Simulation summary

With r2SCAN, we obtain for Be2SrN2 (No. 140) (at 300 K) a lattice thermal conductivity κL in the a direction of 20 W/mK, a b-direction phonon thermal conductivity kph of 20 W/mK and a c-axis lattice thermal conductivity of 7.6 W/mK.
With r2SCAN, we obtain for Ca2ZnMoO6 (P21/c) (at 600 K) a lattice thermal conductivity κL in the a direction of 2.1 W/mK, a b-direction phonon thermal conductivity kph of 1.9 W/mK and a c-axis lattice thermal conductivity of 2.2 W/mK.
With r2SCAN, we obtain for CoNa6Se4 (No. 186) (at 300 K) a lattice thermal conductivity κL in the a direction of 1.0 W/mK, a b-direction phonon thermal conductivity kph of 1.0 W/mK and a c-axis lattice thermal conductivity of 1.1 W/mK.
Calculations on InIr2Nb2Sb (No. 122) (at 600 K) with r2SCAN yield a phononic part of the thermal conductivity of 7.4 W/mK, an isotopically pure κph of 7.4 W/mK, a lattice thermal conductivity κL for 100 nm grains of 4.9 W/mK, a thermal diffusivity of the lattice of 3.6 mm²/s, a CV of 2.05 MJ/(m³ K) and a heat-capacity-weighted anharmonic linewidth-to-frequency ratio in percent of 0.89.
With r2SCAN+U, we obtain for Ba2VB2O6 (No. 12) (at 600 K) a phononic part of the thermal conductivity of 1.5 W/mK, an isotopically pure κph of 1.5 W/mK, a lattice thermal conductivity κL for 100 nm grains of 1.4 W/mK, a thermal diffusivity of the lattice of 0.53 mm²/s, a CV of 2.84 MJ/(m³ K) and a heat-capacity-weighted anharmonic linewidth-to-frequency ratio in percent of 5.9.
Calculations on BaLaAlO4 (P212121) (at 600 K) with r2SCAN yield a lattice thermal conductivity κL in the a direction of 1.4 W/mK, a b-direction phonon thermal conductivity kph of 1.4 W/mK and a c-axis lattice thermal conductivity of 1.4 W/mK.
With r2SCAN+rVV10, we obtain for Ga2SrSe2S2 (No. 66) (at 300 K) a phononic part of the thermal conductivity of 3.1 W/mK, an isotopically pure κph of 3.2 W/mK, a lattice thermal conductivity κL for 100 nm grains of 2.1 W/mK, a thermal diffusivity of the lattice of 2.0 mm²/s, a CV of 1.54 MJ/(m³ K) and a heat-capacity-weighted anharmonic linewidth-to-frequency ratio in percent of 1.7.
Calculations on CaBa3Se4 (No. 65) (at 600 K) with r2SCAN+rVV10 yield a lattice thermal conductivity κL in the a direction of 1.7 W/mK, a b-direction phonon thermal conductivity kph of 1.6 W/mK and a c-axis lattice thermal conductivity of 1.8 W/mK.
With r2SCAN, we obtain for AuLaOS (No. 67) (at 300 K) a lattice thermal conductivity κL in the a direction of 4.5 W/mK, a b-direction phonon thermal conductivity kph of 5.8 W/mK and a c-axis lattice thermal conductivity of 1.9 W/mK.
With r2SCAN, we obtain for YSc3B4O12 (No. 2) (at 600 K) a lattice thermal conductivity κL in the a direction of 4.2 W/mK, a b-direction phonon thermal conductivity kph of 3.8 W/mK and a c-axis lattice thermal conductivity of 3.8 W/mK.
Calculations on Al2BaP2 (No. 14) (at 300 K) with r2SCAN yield a phononic part of the thermal conductivity of 3.3 W/mK, an isotopically pure κph of 3.3 W/mK, a lattice thermal conductivity κL for 100 nm grains of 1.9 W/mK, a thermal diffusivity of the lattice of 2.2 mm²/s, a CV of 1.51 MJ/(m³ K) and a heat-capacity-weighted anharmonic linewidth-to-frequency ratio in percent of 1.3.
With r2SCAN+rVV10, we obtain for MgCaBaAsP (No. 36) (at 600 K) a lattice thermal conductivity κL in the a direction of 1.8 W/mK, a b-direction phonon thermal conductivity kph of 1.1 W/mK and a c-axis lattice thermal conductivity of 1.3 W/mK.
With r2SCAN+rVV10, we obtain for Bi4Mg5Ba (No. 164) (at 300 K) a phononic part of the thermal conductivity of 1.2 W/mK, an isotopically pure κph of 1.2 W/mK, a lattice thermal conductivity κL for 100 nm grains of 0.92 W/mK, a thermal diffusivity of the lattice of 0.91 mm²/s, a CV of 1.30 MJ/(m³ K) and a heat-capacity-weighted anharmonic linewidth-to-frequency ratio in percent of 5.3.
Calculations on MgSn4Te5 (R-3m) (at 300 K) with r2SCAN+rVV10 (remark: These force constants put the top of the spectrum at 202 cm⁻¹, where frozen waves give 222, so the fit is doubtful) yield a lattice thermal conductivity κL in the a direction of 1.0 W/mK, a b-direction phonon thermal conductivity kph of 1.0 W/mK and a c-axis lattice thermal conductivity of 0.92 W/mK.
With r2SCAN+rVV10, we obtain for CsMnP (P4/nmm) (at 600 K) a phononic part of the thermal conductivity of 1.7 W/mK, an isotopically pure κph of 1.7 W/mK, a lattice thermal conductivity κL for 100 nm grains of 1.4 W/mK, a thermal diffusivity of the lattice of 1.1 mm²/s, a CV of 1.55 MJ/(m³ K) and a heat-capacity-weighted anharmonic linewidth-to-frequency ratio in percent of 2.7.
With r2SCAN, we obtain for CaLa2ZrO6 (R3) (at 600 K) a phononic part of the thermal conductivity of 2.5 W/mK, an isotopically pure κph of 2.5 W/mK, a lattice thermal conductivity κL for 100 nm grains of 1.8 W/mK, a thermal diffusivity of the lattice of 0.95 mm²/s, a CV of 2.62 MJ/(m³ K) and a heat-capacity-weighted anharmonic linewidth-to-frequency ratio in percent of 6.9.
Calculations on V3S4 (No. 176) (at 600 K) with r2SCAN yield a lattice thermal conductivity κL in the a direction of 1.8 W/mK, a b-direction phonon thermal conductivity kph of 1.8 W/mK and a c-axis lattice thermal conductivity of 4.0 W/mK.
With r2SCAN, we obtain for Ta4PbO11 (No. 155) (at 300 K) a phononic part of the thermal conductivity of 1.8 W/mK, an isotopically pure κph of 1.8 W/mK, a lattice thermal conductivity κL for 100 nm grains of 1.6 W/mK, a thermal diffusivity of the lattice of 0.75 mm²/s, a CV of 2.43 MJ/(m³ K) and a heat-capacity-weighted anharmonic linewidth-to-frequency ratio in percent of 4.4.
Calculations on PtFeSr2O6 (No. 14) (at 300 K) with r2SCAN+U yield a lattice thermal conductivity κL in the a direction of 2.6 W/mK, a b-direction phonon thermal conductivity kph of 2.8 W/mK and a c-axis lattice thermal conductivity of 2.4 W/mK.
With r2SCAN, we obtain for zincblende AlN (at 600 K) a phononic part of the thermal conductivity of 120 W/mK, an isotopically pure κph of 120 W/mK, a lattice thermal conductivity κL for 100 nm grains of 73 W/mK, a thermal diffusivity of the lattice of 36 mm²/s, a CV of 3.43 MJ/(m³ K) and a heat-capacity-weighted anharmonic linewidth-to-frequency ratio in percent of 0.49.
With r2SCAN+rVV10, we obtain for CdSiSb2 (No. 122) (at 600 K) a lattice thermal conductivity κL in the a direction of 2.5 W/mK, a b-direction phonon thermal conductivity kph of 2.5 W/mK and a c-axis lattice thermal conductivity of 2.4 W/mK.
Calculations on fergusonite NbCeO4 (at 300 K) with r2SCAN+U yield a lattice thermal conductivity κL in the a direction of 3.1 W/mK, a b-direction phonon thermal conductivity kph of 2.5 W/mK and a c-axis lattice thermal conductivity of 3.4 W/mK.
Calculations on Cd2MgTe3 (No. 9) (at 300 K) with r2SCAN+rVV10 yield a phononic part of the thermal conductivity of 3.5 W/mK, an isotopically pure κph of 3.5 W/mK, a lattice thermal conductivity κL for 100 nm grains of 1.6 W/mK, a thermal diffusivity of the lattice of 3.0 mm²/s, a CV of 1.17 MJ/(m³ K) and a heat-capacity-weighted anharmonic linewidth-to-frequency ratio in percent of 1.8.
Calculations on Ba3ZnO4 (R-3c) (at 300 K) with r2SCAN yield a lattice thermal conductivity κL in the a direction of 1.9 W/mK, a b-direction phonon thermal conductivity kph of 1.9 W/mK and a c-axis lattice thermal conductivity of 1.9 W/mK.
Calculations on La4N2Te3 (No. 12) (at 600 K) with r2SCAN+rVV10 yield a phononic part of the thermal conductivity of 1.0 W/mK, an isotopically pure κph of 1.0 W/mK, a lattice thermal conductivity κL for 100 nm grains of 0.93 W/mK, a thermal diffusivity of the lattice of 0.74 mm²/s, a CV of 1.41 MJ/(m³ K) and a heat-capacity-weighted anharmonic linewidth-to-frequency ratio in percent of 3.7.
Calculations on FeCl3 (No. 149) (at 600 K) with r2SCAN+U+rVV10 yield a phononic part of the thermal conductivity of 1.7 W/mK, an isotopically pure κph of 1.7 W/mK, a lattice thermal conductivity κL for 100 nm grains of 1.5 W/mK, a thermal diffusivity of the lattice of 0.98 mm²/s, a CV of 1.75 MJ/(m³ K) and a heat-capacity-weighted anharmonic linewidth-to-frequency ratio in percent of 6.6.
Calculations on ZnMnS2 (P3m1) (at 300 K) with r2SCAN yield a phononic part of the thermal conductivity of 20 W/mK, an isotopically pure κph of 20 W/mK, a lattice thermal conductivity κL for 100 nm grains of 7.8 W/mK, a thermal diffusivity of the lattice of 11 mm²/s, a CV of 1.83 MJ/(m³ K) and a heat-capacity-weighted anharmonic linewidth-to-frequency ratio in percent of 1.7.
Calculations on NbNaO2F2 (No. 14) (at 300 K) with r2SCAN yield a phononic part of the thermal conductivity of 2.2 W/mK, an isotopically pure κph of 2.2 W/mK, a lattice thermal conductivity κL for 100 nm grains of 2.0 W/mK, a thermal diffusivity of the lattice of 0.86 mm²/s, a CV of 2.53 MJ/(m³ K) and a heat-capacity-weighted anharmonic linewidth-to-frequency ratio in percent of 4.3.
With r2SCAN, we obtain for Gd2HfO5 (C2/c) (at 600 K) a phononic part of the thermal conductivity of 1.3 W/mK, an isotopically pure κph of 1.3 W/mK, a lattice thermal conductivity κL for 100 nm grains of 1.3 W/mK, a thermal diffusivity of the lattice of 0.50 mm²/s, a CV of 2.70 MJ/(m³ K) and a heat-capacity-weighted anharmonic linewidth-to-frequency ratio in percent of 7.9.
With r2SCAN, we obtain for EuNaGeO4 (No. 62) (at 600 K) a phononic part of the thermal conductivity of 1.9 W/mK, an isotopically pure κph of 2.0 W/mK, a lattice thermal conductivity κL for 100 nm grains of 1.6 W/mK, a thermal diffusivity of the lattice of 0.72 mm²/s, a CV of 2.70 MJ/(m³ K) and a heat-capacity-weighted anharmonic linewidth-to-frequency ratio in percent of 5.6.
Calculations on Ca5BaTe6 (No. 12) (at 300 K) with r2SCAN+rVV10 yield a phononic part of the thermal conductivity of 4.3 W/mK, an isotopically pure κph of 4.4 W/mK, a lattice thermal conductivity κL for 100 nm grains of 2.5 W/mK, a thermal diffusivity of the lattice of 3.6 mm²/s, a CV of 1.19 MJ/(m³ K) and a heat-capacity-weighted anharmonic linewidth-to-frequency ratio in percent of 1.6.
Calculations on GaVO3 (Cmcm) (at 300 K) with r2SCAN+U yield a phononic part of the thermal conductivity of 20 W/mK, an isotopically pure κph of 20 W/mK, a lattice thermal conductivity κL for 100 nm grains of 13 W/mK, a thermal diffusivity of the lattice of 6.7 mm²/s, a CV of 2.99 MJ/(m³ K) and a heat-capacity-weighted anharmonic linewidth-to-frequency ratio in percent of 1.2.